Simulation summary

Calculations on a dilute Mo dopant in Ca2W2N5 [C2/m, monoclinic] with r2SCAN (remark: it replaces W) yield a solution energy at the solubility limit of 0.11 eV and a volume change ΔV of -0.2 Å³ per solute atom.
With r2SCAN, we obtain for a dilute V dopant in B2 FeCo (remark: it replaces Fe) a solution energy at the solubility limit of 0.26 eV and a volume change ΔV of 0.6 Å³ per solute atom.
With r2SCAN+rVV10, we obtain for a dilute Si dopant in In3Te4 [R-3m, rhombohedral] (remark: it replaces In) a solution energy at the solubility limit of 0.65 eV and a volume change ΔV of -10.6 Å³ per solute atom.
With r2SCAN, we obtain for a dilute Al dopant in ordered W0.5Mo0.5 [Fd-3m, cubic] (remark: it replaces W) a solution energy at the solubility limit of 0.74 eV, a volume change ΔV of -1.6 Å³ per solute atom and a strongest solute–vacancy binding energy among neighboring sites of 0.21 eV.
With r2SCAN, we obtain for a dilute In solute in SnGe7 [P-43m] (remark: it replaces Ge) a solution energy at the solubility limit of 0.32 eV and a volume change ΔV of 10.7 Å³ per solute atom.
With r2SCAN, we obtain for a dilute P solute in CrGe [P213] (remark: it replaces Ge) a solution energy at the solubility limit of 0.60 eV and a volume change ΔV of -5.2 Å³ per solute atom.
Calculations on a dilute Cu dopant in τ-Co23B6 with r2SCAN (remark: it replaces Co) yield a solution energy at the solubility limit of 0.07 eV and a volume change ΔV of 0.2 Å³ per solute atom.
With r2SCAN, we obtain for a dilute P solute in 3R-CaSi2 [R-3m] (remark: it replaces Si) a solution energy at the solubility limit of 1.21 eV, a volume change ΔV of -5.8 Å³ per solute atom and a strongest solute–vacancy binding energy among neighboring sites of 1.11 eV.
With r2SCAN, we obtain for a dilute S dopant in SrRu2P2 [I4/mmm, tetragonal] (remark: it replaces P) a solution energy at the solubility limit of 1.49 eV and a volume change ΔV of -0.8 Å³ per solute atom.
Calculations on a dilute Cu dopant in moncheite (PtTe2) with r2SCAN+rVV10 (remark: it replaces Pt) yield a solution energy at the solubility limit of 0.06 eV and a volume change ΔV of -1.8 Å³ per solute atom.
Calculations on a dilute Cu dopant in Mn11Pd21 [P4/mmm, tetragonal] with r2SCAN (remark: it replaces Pd) yield a solution energy at the solubility limit of -0.26 eV and a volume change ΔV of -3.4 Å³ per solute atom.
With r2SCAN, we obtain for dilute Zr substituting for Al in Al8C3N4 [R-3m, rhombohedral] a solution energy at the solubility limit of 1.32 eV and a volume change ΔV of 7.8 Å³ per solute atom.
With r2SCAN, we obtain for a dilute Sn solute in Y7Rh3 [P63mc] (remark: it replaces Rh) a solution energy at the solubility limit of 0.87 eV and a volume change ΔV of 15.0 Å³ per solute atom.
With r2SCAN, we obtain for a dilute Ni dopant in Heusler Rh2CuSn [Fm-3m, cubic] (remark: it replaces Cu) a solution energy at the solubility limit of 0.01 eV, a volume change ΔV of 0.0 Å³ per solute atom and a μ_solute of 1.1 μ_B.
With r2SCAN+rVV10, we obtain for a dilute Ba dopant in cubic SnTe (remark: it replaces Sn) a solution energy at the solubility limit of 0.69 eV and a volume change ΔV of 25.3 Å³ per solute atom.
With r2SCAN, we obtain for a dilute Al dopant in L12 Ni3Pt [Pm-3m, cubic] (remark: it replaces Ni) a solution energy at the solubility limit of 0.28 eV and a volume change ΔV of 2.2 Å³ per solute atom.
Calculations on a dilute Zr solute in Ti7TaN8 [Fm-3m] with r2SCAN (remark: it replaces Ta) yield a solution energy at the solubility limit of 0.05 eV and a volume change ΔV of 2.9 Å³ per solute atom.
With r2SCAN, we obtain for a dilute Al dopant in Ni3B [Pnma, orthorhombic] (remark: it replaces Ni) a solution energy at the solubility limit of 0.76 eV and a volume change ΔV of 2.6 Å³ per solute atom.
Calculations on a dilute V solute on Ti's site in rock-salt TiC [Fm-3m] with r2SCAN yield a solution energy at the solubility limit of 0.01 eV and a volume change ΔV of -2.9 Å³ per solute atom.
Calculations on a dilute Si dopant in B1 ScS with r2SCAN (remark: it replaces S) yield a solution energy at the solubility limit of 0.05 eV and a volume change ΔV of 6.5 Å³ per solute atom.
With r2SCAN, we obtain for a dilute Cu solute in Mn5SiB2 [I4/mcm] (remark: it replaces Mn) a solution energy at the solubility limit of 0.76 eV, a volume change ΔV of 2.8 Å³ per solute atom and a μ_solute of 0.1 μ_B.
With r2SCAN, we obtain for a dilute Si dopant in B2 CoGa [Pm-3m, cubic] (remark: it replaces Ga) a solution energy at the solubility limit of 0.05 eV and a volume change ΔV of -2.3 Å³ per solute atom.
With r2SCAN, we obtain for a dilute As solute in WCo3 [P-6m2] (remark: it replaces W; Another defect let the crystal relax to a form that is 4 meV per atom lower, so the crystal may be unstable, though in a metal so small a gain may come from the sampling of k-points) a solution energy at the solubility limit of -1.39 eV and a volume change ΔV of -2.1 Å³ per solute atom.
Calculations on a dilute Zn dopant in Ni3Sn4 [C2/m, monoclinic] with r2SCAN (remark: it replaces Ni) yield a solution energy at the solubility limit of 0.46 eV and a volume change ΔV of 7.7 Å³ per solute atom.